Simulation summary

According to r2SCAN with independent particles and r2SCAN's gap, YMgScSe4 (yttrium magnesium scandium selenide) (Imma) (gap: own, wavelength: 589, thickness: 500) has a spread of the onset of absorption between polarisations of 0.30 eV, an absorption coefficient at 589 nm of 0.63 per μm, a limiting solar efficiency of a film 500 nm thick of 14.3 % and an electronic permittivity by independent particles of 6.49.
According to r2SCAN+D4 with independent particles and HSE06's gap, Li3Ge4Cl11 (C2) (gap: HSE06, wavelength: 589, thickness: 500) has a spread of the onset of absorption between polarisations of 0.72 eV, an absorption coefficient at 589 nm of 0.00 per μm, an electronic permittivity by independent particles of 4.01 and a Abbe number of 10.7.
According to r2SCAN+rVV10 with independent particles and HSE06's gap, Rb2H(OH) (Cm) (gap: HSE06, wavelength: 589, thickness: 500) has a spread of the onset of absorption between polarisations of 0.22 eV, an absorption coefficient at 589 nm of 0.00 per μm, an electronic permittivity by independent particles of 2.63 and a Abbe number of 28.5.
At the r2SCAN with independent particles and G0W0's gap level, KNH2 (P21/m) (gap: G0W0, wavelength: 589, thickness: 500) shows a spread of the onset of absorption between polarisations of 1.17 eV, an absorption coefficient at 589 nm of 0.00 per μm, an electronic permittivity by independent particles of 2.34 and a Abbe number of 47.7.